crystal & space group & method & remark & result \\
\hline
SrMgAl4 & P6/mmm & PET-MAD-S 1.6 (machine-learned potential) & - & volume of the conventional unit cell (6 atoms) 134.1 Å³; volume per atom 22.35 Å³ \\
Be2BO2(BO3) & Ima2 & r2SCAN meta-GGA & - & volume of the conventional unit cell 302.8 Å³; number of atoms in the cell 36 \\
CaCuO2 & I4_1/amd & r2SCAN+U & - & volume of the conventional unit cell 362.6 Å³; number of formula units Z 8 \\
Sr3CaSn2O8 & Pm & HSE06 hybrid DFT & - & volume of the conventional unit cell 200.5 Å³; number of atoms in the cell 14; volume per atom 14.32 Å³ \\
MgCdZnS3 & P3m1 & MACE-MPA-0+D3(BJ) (machine-learned potential) & - & volume of the conventional unit cell 133.9 Å³; number of formula units Z 1; volume per atom 22.32 Å³ \\
RbAg3Se2 & P-3m1 & vdW-DF & doubtful: it relaxed to a cell whose proportions differ from the given one's by over 8% & volume of the conventional unit cell 190.3 Å³; number of formula units Z 1 \\
CuMgO2 & Cmme & r2SCAN meta-GGA & - & volume of the conventional unit cell 150.1 Å³; number of atoms in the cell 16 \\
B7N3P3As & Imm2 & PET-OMAD-S+D3(BJ) (machine-learned potential) & - & volume of the conventional unit cell 253.8 Å³; number of formula units Z 2 \\